DFT results

Calculations on GaHf$_3$Co$_4$ [Im$\bar{3}$m] with PBEsol+DMFT yield a Sommerfeld coefficient γ of 34.968 mJ/(mol K²).
With PBEsol+DMFT, we obtain for SnMoScN [P$\bar{3}$m1] a Sommerfeld coefficient γ of 4.772 mJ/(mol K²).
Calculations on InTi$_6$Sb [Amm2] with r2SCAN yield an energy above the convex hull of 4 meV/atom, a crystal binding energy relative to isolated atoms of 4.45 eV atom⁻¹, a density of states at the Fermi level of 0.59 per eV per atom, an unenhanced Sommerfeld coefficient γ of 11.04 mJ/(mol K²), a ρ$_{calc}$ of 6.05 g/cm^3 and an energy of formation including the spin-orbit interaction of -0.317 eV atom⁻¹.
Calculations on TaCu$_3$Te$_3$S [R3m] with r2SCAN+rVV10 yield a constant-volume heat capacity at 50 K of 72.8 J/(mol K), a constant-volume heat capacity at 100 K of 136.8 J/(mol K), a constant-volume heat capacity at 200 K of 177.6 J/(mol K), a constant-volume heat capacity at 298 K of 188.8 J/(mol K), a constant-volume heat capacity at 600 K of 196.8 J/(mol K) and a constant-volume heat capacity at 1000 K of 198.4 J/(mol K).